First-principles data

HfZr2TiN4 (Cmmm) by r2SCAN → volume of the conventional unit cell 182.3 Å³, number of atoms in the cell 16
KSnSb (P63mc) by PBEsol → cell volume 214.7 Å³, number of formula units Z 2
vacancy-ordered double perovskite Rb2SnBr6 by PBEsol → volume of the conventional unit cell (36 atoms) 1200 Å³
BaSnI4 (C2/m) by r2SCAN+rVV10 → unit cell volume (12 atoms) 547.0 Å³
YNiGa (Pnma) by PBE → conventional cell volume (Z = 4) 216.8 Å³, volume per atom 18.07 Å³
C40 TaSi2 by PBEsol → cell volume V 129.3 Å³, number of atoms in the cell 9
Mo3CrN4 (P-6m2) by PBE (remark: doubtful) → volume of the unit cell (8 atoms) 76.86 Å³, volume per atom 9.607 Å³
La4Ni13C4 (Cmmm) by r2SCAN → volume of the conventional unit cell 569.9 Å³, number of atoms in the cell 42, volume per atom 13.57 Å³
PbPuCl6 (R-3) by r2SCAN+U → cell volume V (hexagonal axes, 24 atoms) 739.9 Å³
SrPbHf2O6 (Imm2) by r2SCAN → unit cell volume (Z = 2) 276.1 Å³, volume per atom 13.81 Å³
Sn3N4 (P31c) by PBE → unit-cell volume 495.5 Å³, number of formula units Z 4, volume per atom 17.70 Å³
TaW5 (P2/m) by PW91 → unit-cell volume 98.75 Å³, number of atoms in the cell 6